First-principles data

Calculations on DyB2C2 (P4/mbm) with r2SCAN (remark: metallic, and in good metals electrons carry most of the heat) yield a bulk/shear modulus ratio of 1.40, a longitudinal wave velocity of 7.36 km s⁻¹, a transverse sound velocity of 4.45 km s⁻¹, an average elastic wave velocity v_m of 4.92 km s⁻¹, a θ_D of 677 K and a minimal lattice thermal conductivity (k_min) of 1.9 W/(m K).
With HSE06, we obtain for SrMnO(BO3) (Pnma, orthorhombic) a calculated min. direct gap of 3.57 eV.
Calculations on Rb2SrCuF6 (I4/mmm) with r2SCAN yield a mean atomic volume of 16.9 Å³/atom.
Calculations on K3Sc(PO4)2 (P-3, trigonal) with r2SCAN yield a highest infrared-active longitudinal optical mode frequency of 1182 cm-1.